Calculated properties

According to r2SCAN meta-GGA, NiY₂Si (Amm2, no. 38) has a plasma frequency of 2.35 eV, an rms Fermi velocity ⟨v_F²⟩^(1/2) of 2.49 ×10⁵ m/s, a λ × ρ0 of 24.8 ×10⁻¹⁶ Ω m², an ωp,min of 1.30 eV, a largest principal value of ωp of 2.78 eV and a product of bulk resistivity and mean free path (ρ0λ) along the optimal axis of 19.1 ×10⁻¹⁶ Ω m².
According to r2SCAN meta-GGA, Pt5Ge2 (C2/c) has a worst-axis resistivity scaling figure of merit ρ0 × λ of 25.4 ×10⁻¹⁶ Ω m².
According to r2SCAN meta-GGA, Ir3Ge7 (Im-3m) has a heat of formation of -0.23 eV atom⁻¹.
According to HSE06 hybrid DFT, a neutral Si-on-Al antisite (Si(Al)) in AlYSi (P31m, no. 157) (54-site supercell, all Δμ = 0 relative to the elemental phases) (remark: doubtful: it includes the strain energy of another functional's geometry) has a formation energy of 0.68 eV.
According to WC, AlTl₂LiF₆ (Fm-3m, no. 225) has a lowest zone-center optical phonon frequency (negative if imaginary) of 60.34 cm^-1.
According to r2SCAN meta-GGA, LiCa₂C₃H (P4/mbm, no. 127) has a bulk modulus of 80 GPa.
At the r²SCANh level, Bi substituting for P (site 1 of 2) in Al5P2As2Sb (R3m) (1 in 8) shows a calculated widest DOS gap near the Fermi level EF of 0.975 eV and a calculated HOMO-LUMO gap of 0.975 eV.
At the rev-vdW-DF2 level, CuMgNaSe₂ (P2/c, no. 13) (remark: doubtful: it includes the strain energy of another functional's geometry) shows a heat of formation of -0.84 eV atom⁻¹.
At the r2SCAN meta-GGA level, TaScB₄ (Immm, no. 71) shows a Vzz(Sc) of 1.94 ×10²¹ V/m², a quadrupole asymmetry parameter for scandium of 0.22, a modulus of the scandium nuclear quadrupole coupling e²Qq/h of 10.3 MHz, a highest zero-field quadrupole resonance frequency of the Sc nuclei of 2.20 MHz, a Vzz(Ta) of 9.61 ×10²¹ V/m² and a quadrupole asymmetry parameter for tantalum of 0.35.
According to r2SCAN meta-GGA, CuPtFe (P2₁/m, no. 11) (remark: metallic, and in good metals electrons carry most of the heat) has a B/G of 3.32, a P-wave velocity VP of 4.46 km s⁻¹, a shear sound velocity of 2.07 km s⁻¹, an average elastic wave velocity vm of 2.33 km s⁻¹, a ΘD of 293 K and a minimum lattice thermal conductivity of 0.86 W m-1 K-1.
According to r2SCAN meta-GGA, Mg₂LaBa (Pmm2, no. 25) has an imaginary part of the interband dielectric function at 0.5 eV of 68, an imaginary part of the interband dielectric function at 0.75 eV of 45, an imaginary part of the interband dielectric function at 1 eV of 29, an imaginary part of the interband dielectric function at 1.25 eV of 25, an imaginary part of the interband dielectric function at 1.5 eV of 19 and an imaginary part of the interband dielectric function at 2 eV of 14.
At the r²SCAN+rVV10 shifted to the HSE06 gap level, PtCs₂Cl₃F (Amm2, no. 38) shows a static index of refraction (electronic only) of 1.70, an optical permittivity ε_opt of 2.89, a 589 nm refractive index of 1.73, a double refraction at long wavelengths of 0.130, a birefringence at 589 nm of 0.141 and a νd of 38.
At the DFT-LDA level, Zn₃Pt₅ (Cmmm, no. 65) shows a mean density of states in a window of roughly ±0.2 eV centred on EF of 0.550 states/eV per atom.
According to r2SCAN meta-GGA, GaPd₂Mn₃ (C2/m, no. 12) has a volume per atom of 15.0 Å^3/atom.
According to r²SCAN+rVV10, TiICl₃ (P2₁/m, no. 11) has a conduction-band effective mass at 8° from the c axis of 3.8 m_e, an electron m* (∥ b) of 6.6 m_e and an electron effective mass m* along a direction tilted 8° from the reciprocal axis a* of 7.5 m_e.
At the HSE06+SOC level, n-type carriers in Al₃LaSrO₇ (Cmm2, no. 35) shows a Seebeck coefficient S at T = 600 K and doping concentration 1e+18 cm⁻³ of -488 μV K⁻¹, a Seebeck coefficient S at T = 600 K and doping concentration 1e+19 cm⁻³ of -294 μV K⁻¹ and a Seebeck coefficient S at T = 600 K and doping concentration 1e+20 cm⁻³ of -127 μV K⁻¹.
According to r²SCAN+U, PbPuV2O8 (C2/m) has an E_hull of 28 meV atom⁻¹ and a theoretical density of 5.76 g/cm^3.
At the r²SCAN+SOC level, holes in Sr2SnTe2S2 (P21/m) (remark: The undoped crystal's own electrons and holes change the coefficient by 10 μV/K or more up to 10¹⁸ per cm³ at 600 K and up to 10¹⁹ at 900 K, and the second set's often at heavier doping and lower temperature too. Those values, of which some even have their sign reversed, hang on the gap, and on giving electrons and holes the same relaxation time. r2SCAN usually makes a gap too narrow. HSE06 gives these bands a gap of 0.87 eV) shows a Seebeck coefficient S at T = 900 K and doping concentration 1e+18 cm⁻³ of -116 μV K⁻¹, a Seebeck coefficient S at T = 900 K and doping concentration 1e+19 cm⁻³ of 272 μV K⁻¹, a Seebeck coefficient S at T = 900 K and doping concentration 1e+20 cm⁻³ of 194 μV K⁻¹ and a Seebeck coefficient S at T = 900 K and doping concentration 1e+21 cm⁻³ of 60 μV K⁻¹.
At the r²SCAN+SOC level, holes in Zr₃SiO₈ (I-42m, no. 121) shows a Seebeck coefficient S at T = 300 K and doping concentration 1e+18 cm⁻³ of 722 μV K⁻¹, a Seebeck coefficient S at T = 300 K and doping concentration 1e+19 cm⁻³ of 525 μV K⁻¹, a Seebeck coefficient S at T = 300 K and doping concentration 1e+20 cm⁻³ of 331 μV K⁻¹ and a Seebeck coefficient S at T = 300 K and doping concentration 1e+21 cm⁻³ of 167 μV K⁻¹.
At the r2SCAN meta-GGA level, URh₂O₆ (P4₂/mnm, no. 136) (temp. 600 K) shows a phonon thermal conductivity in the a direction inside one 100 nm grain of 6.7 W m-1 K-1, an intragrain lattice thermal conductivity along b for a grain size of 100 nm of 6.7 W m-1 K-1 and a grain-interior phonon thermal conductivity parallel to c at 100 nm grain size of 7.1 W m-1 K-1.
According to r²SCAN+rVV10 shifted to the HSE06 gap, C5H9NO5Rh (P-1) has a static index of refraction (electronic only) of 1.71, an optical permittivity ε_opt of 2.92, a 589 nm refractive index of 1.74, a double refraction at long wavelengths of 0.273, a birefringence at 589 nm of 0.305 and a νd of 30.
At the r²SCAN+rVV10 level, C16H10Br2F4N2 (P-1) shows a valence-band hole effective mass at an angle of 3° to a of 0.86 m_e and a mh at 17° to [001] of 9.3 m_e.
According to HSE06 hybrid DFT, a Sn atom occupying an In lattice site (Sn(In)) in GaIn₂BiS₆ (P2₁/m, no. 11) (Wyckoff position 2e at (0.45, 0.25, 0.36)) (remark: further charges may be stable) has a transition level (-1/+1) above Ev of 2.07 eV and a transition level (-1/+1) below Ec of 0.65 eV.
At the r2SCAN meta-GGA level, ZnAg₂ (I4/mmm, no. 139) shows a shear modulus μ of 26.5 GPa, a modulus of elasticity of 73.4 GPa, a Poisson ratio of 0.38, a theoretical density of 9.64 g/cm^3, a hydrostatic bulk modulus of 105 GPa and an elastic anisotropy (universal index) of 4.0.
At the r²SCAN+rVV10 level, the tetragonal neodymium oxychloride (001)/tetragonal cadmium tin phosphide (100) interface shows a work of interfacial separation of 0.509 J/m^2, a shortest distance across the interface of 3.09 Å and an interfacial dipole energy of 0.229 eV.
According to r2SCAN meta-GGA, PdMgLa (Pnma, no. 62) has a Vzz(La) of 6.38 ×10²¹ V/m², a quadrupole asymmetry parameter for lanthanum of 0.91, a modulus of the lanthanum nuclear quadrupole coupling e²Qq/h of 31.8 MHz, a highest zero-field quadrupole resonance frequency of the La nuclei of 6.20 MHz, a Vzz(Mg) of -0.28 ×10²¹ V/m² and a quadrupole asymmetry parameter for magnesium of 0.36.
At the r2SCAN meta-GGA level, Zn₃Cu₂Rh (P4/mmm, no. 123) shows a ρph(300 K) in the ab plane of 6.889 μΩ·cm, a 300 K lattice-scattering resistivity along c of 7.008 μΩ·cm, a total EPC strength λ of 0.259 and an electron mean free path λ (300 K) of 14.88 nm.
According to r2SCAN meta-GGA, LuKO₂ (R-3m, no. 166) has a one-dimensional rms displacement of K atoms at 298 K of 0.102 Å, a one-dimensional rms displacement of Lu atoms at 298 K of 0.064 Å and a one-dimensional rms displacement of O atoms at 298 K of 0.076 Å.
At the r2SCAN meta-GGA level, L-Mg₂NF (temp. 300 K) shows a phonon frequency at 50% of cumulative κ_lat (grain size 100 nm) of 166 cm^-1 and a phonon frequency at 90% of cumulative κ_lat (grain size 100 nm) of 357 cm^-1.
According to r2SCAN meta-GGA, AlTi₂N (R3m, no. 160) has a mean on-site force constant Φii of Ti of 252 N/m, a mean on-site force constant Φii of Al of 106 N/m and a mean on-site force constant Φii of N of 263 N/m.
At the r²SCAN+U shifted to the HSE06 gap level, Li5WO5 (C2/m) shows a refractive index at 589 nm in a direction 30° from the a axis of 1.96, a 589 nm refractive index for polarization 50° off the c-axis of 2.07 and an index of refraction for b-polarized light (589 nm) of 2.25.
According to DFT (PBEsol), Al₄BNP₄ (R3m, no. 160) has a lowest zone-center optical phonon frequency (negative if imaginary) of 66.89 cm^-1.